## TaAgS3 in No. 63
r2SCAN with spin–orbit coupling results
remark: The undoped crystal's own electrons and holes change the coefficient by 10 μV/K or more up to 10¹⁹ per cm³ at 300 K, up to 10²⁰ at 600 K and up to 10²⁰ at 900 K, and the second set's often at heavier doping and lower temperature too. Those values hang on the gap, and on giving electrons and holes the same relaxation time. r2SCAN usually makes a gap too narrow. HSE06 gives these bands a gap of 0.41 eV
intrinsic electrical conductivity in the a direction divided by the relaxation time at 300 K: 0.44 ×10¹⁸ per Ω m s
intrinsic electrical conductivity in the a direction divided by the relaxation time at 600 K: 1.4 ×10¹⁸ per Ω m s
intrinsic electrical conductivity in the a direction divided by the relaxation time at 900 K: 2.7 ×10¹⁸ per Ω m s
undoped conductivity σ along lattice vector b divided by scattering time τ at 300 K: 0.45 ×10¹⁸ per Ω m s
undoped conductivity σ along lattice vector b divided by scattering time τ at 600 K: 1.5 ×10¹⁸ per Ω m s
undoped conductivity σ along lattice vector b divided by scattering time τ at 900 K: 3.0 ×10¹⁸ per Ω m s

## CdYbNa2Sb2 in No. 26
r2SCAN with spin–orbit coupling results
remark: The undoped crystal's own electrons and holes change the coefficient by 10 μV/K or more up to 10²¹ per cm³ at 300 K, up to 10²¹ at 600 K and up to 10²¹ at 900 K, and the second set's often at heavier doping and lower temperature too. Those values, of which some even have their sign reversed, hang on the overlap, and on giving electrons and holes the same relaxation time. r2SCAN can close a real gap. HSE06 gives these bands a gap of 0.68 eV; The holes are so heavy that they may hop rather than move in bands, which the calculation assumes
undoped conductivity σ divided by scattering time τ at 300 K: 7.4 ×10¹⁸ per Ω m s
undoped conductivity σ divided by scattering time τ at 600 K: 24 ×10¹⁸ per Ω m s
undoped conductivity σ divided by scattering time τ at 900 K: 42 ×10¹⁸ per Ω m s

## skutterudite cobalt triarsenide in No. 204
r2SCAN with spin–orbit coupling results
remark: The undoped crystal's own electrons and holes change the coefficient by 10 μV/K or more up to 10¹⁹ per cm³ at 600 K and up to 10¹⁹ at 900 K, and the second set's often at heavier doping and lower temperature too. Those values hang on the gap, and on giving electrons and holes the same relaxation time. r2SCAN usually makes a gap too narrow. HSE06 gives these bands a gap of 0.58 eV
undoped conductivity σ divided by scattering time τ at 300 K: 0.087 ×10¹⁸ per Ω m s
undoped conductivity σ divided by scattering time τ at 600 K: 0.97 ×10¹⁸ per Ω m s
undoped conductivity σ divided by scattering time τ at 900 K: 2.5 ×10¹⁸ per Ω m s

## HgAg2GeTe2Se2 in No. 42
r2SCAN with spin–orbit coupling results
remark: The undoped crystal's own electrons and holes change the coefficient by 10 μV/K or more up to 10¹⁹ per cm³ at 300 K, up to 10²⁰ at 600 K and up to 10²⁰ at 900 K, and the second set's often at heavier doping and lower temperature too. Those values, of which some even have their sign reversed, hang on the overlap, and on giving electrons and holes the same relaxation time. r2SCAN can close a real gap. HSE06 gives these bands a gap of 0.20 eV
undoped conductivity σ divided by scattering time τ at 300 K: 0.82 ×10¹⁸ per Ω m s
undoped conductivity σ divided by scattering time τ at 600 K: 2.8 ×10¹⁸ per Ω m s
undoped conductivity σ divided by scattering time τ at 900 K: 6.0 ×10¹⁸ per Ω m s

## Ga2GeS in I-42d
HSE06 with spin–orbit coupling results
intrinsic electrical conductivity in the a direction divided by the relaxation time at 900 K: 0.00058 ×10¹⁸ per Ω m s
relaxation-time-normalized electrical conductivity of the undoped crystal parallel to the c axis at 900 K: 0.00062 ×10¹⁸ per Ω m s

## InTeSe3 in No. 11
HSE06 with spin–orbit coupling results
intrinsic conductivity normalised by the scattering time τ along the axis of highest σ at 300 K: 83 ×10¹⁸ per Ω m s
intrinsic conductivity normalised by the scattering time τ along the axis of highest σ at 600 K: 84 ×10¹⁸ per Ω m s
intrinsic conductivity normalised by the scattering time τ along the axis of highest σ at 900 K: 85 ×10¹⁸ per Ω m s
second-largest principal value of intrinsic σ/τ at 300 K: 17 ×10¹⁸ per Ω m s
second-largest principal value of intrinsic σ/τ at 600 K: 17 ×10¹⁸ per Ω m s
second-largest principal value of intrinsic σ/τ at 900 K: 17 ×10¹⁸ per Ω m s

## hexagonal tungstia in No. 191
r2SCAN with spin–orbit coupling results
remark: The undoped crystal's own electrons and holes change the coefficient by 10 μV/K or more up to 10¹⁸ per cm³ at 600 K and up to 10¹⁹ at 900 K, and the second set's often at heavier doping and lower temperature too. Those values, of which some even have their sign reversed, hang on the gap, and on giving electrons and holes the same relaxation time. r2SCAN usually makes a gap too narrow. HSE06 gives these bands a gap of 1.68 eV
undoped conductivity σ divided by scattering time τ at 600 K: 0.0030 ×10¹⁸ per Ω m s
undoped conductivity σ divided by scattering time τ at 900 K: 0.11 ×10¹⁸ per Ω m s

## ordered CdSiAs1.5P0.5 in No. 5
HSE06 with spin–orbit coupling results
undoped conductivity σ divided by scattering time τ at 900 K: 0.00010 ×10¹⁸ per Ω m s

## MoBi6O12 in No. 148
r2SCAN with spin–orbit coupling results
undoped conductivity σ divided by scattering time τ at 900 K: 9.7e-05 ×10¹⁸ per Ω m s

## MgCaBaAs2 in No. 36
HSE06 with spin–orbit coupling results
undoped conductivity σ divided by scattering time τ at 600 K: 3.6e-05 ×10¹⁸ per Ω m s
undoped conductivity σ divided by scattering time τ at 900 K: 0.0031 ×10¹⁸ per Ω m s

## Cu2Mg2Ca3As4 in No. 164
r2SCAN with spin–orbit coupling results
remark: The undoped crystal's own electrons and holes change the coefficient by 10 μV/K or more up to 10¹⁸ per cm³ at 600 K and up to 10¹⁹ at 900 K, and the second set's often at heavier doping and lower temperature too. Those values hang on the gap, and on giving electrons and holes the same relaxation time. r2SCAN usually makes a gap too narrow. HSE06 gives these bands a gap of 0.87 eV
undoped conductivity σ divided by scattering time τ at 300 K: 0.00011 ×10¹⁸ per Ω m s
undoped conductivity σ divided by scattering time τ at 600 K: 0.050 ×10¹⁸ per Ω m s
undoped conductivity σ divided by scattering time τ at 900 K: 0.50 ×10¹⁸ per Ω m s

## Ag2CuAsS4 in I-4
r2SCAN with spin–orbit coupling results
remark: The undoped crystal's own electrons and holes change the coefficient by 10 μV/K or more up to 10¹⁸ per cm³ at 600 K and up to 10¹⁹ at 900 K, and the second set's often at heavier doping and lower temperature too. Those values, of which some even have their sign reversed, hang on the gap, and on giving electrons and holes the same relaxation time. r2SCAN usually makes a gap too narrow. HSE06 gives these bands a gap of 1.34 eV
intrinsic electrical conductivity in the a direction divided by the relaxation time at 300 K: 3.8e-05 ×10¹⁸ per Ω m s
intrinsic electrical conductivity in the a direction divided by the relaxation time at 600 K: 0.027 ×10¹⁸ per Ω m s
intrinsic electrical conductivity in the a direction divided by the relaxation time at 900 K: 0.30 ×10¹⁸ per Ω m s
relaxation-time-normalized electrical conductivity of the undoped crystal parallel to the c axis at 300 K: 4.1e-05 ×10¹⁸ per Ω m s
relaxation-time-normalized electrical conductivity of the undoped crystal parallel to the c axis at 600 K: 0.029 ×10¹⁸ per Ω m s
relaxation-time-normalized electrical conductivity of the undoped crystal parallel to the c axis at 900 K: 0.28 ×10¹⁸ per Ω m s